DFT results

Compound	Theory	Remark	Computed insulator band gap [eV]
film of amorphous Si0.7Y0.3O1.13N0.48 on GaN	dielectric-dependent PBE0	a learned potential made the glass	6.253
film of amorphous Tb2O3 on GaN	dielectric-dependent PBE0	a learned potential made the glass; 4f levels left out	5.160
film of amorphous Ga0.7Y0.3O1.5 on 4H-SiC	dielectric-dependent PBE0	a learned potential made the glass	5.211
film of amorphous Ca0.7Y0.3O0.84N0.21 on GaN	dielectric-dependent PBE0	a learned potential made the glass	2.954
film of amorphous In0.7Er0.3O1.5 on GaN	dielectric-dependent PBE0	a learned potential made the glass; 4f levels left out	3.349
film of amorphous Hf0.6Al0.4O1.8 on GaN	dielectric-dependent PBE0	a learned potential made the glass	6.585
film of amorphous Nb2O5 on single-layer MoS2	dielectric-dependent PBE0	a learned potential made the glass; this method failed its lab check	5.268
film of amorphous Lu0.7Hf0.3O1.65 on 4H-SiC	dielectric-dependent PBE0	a learned potential made the glass	5.794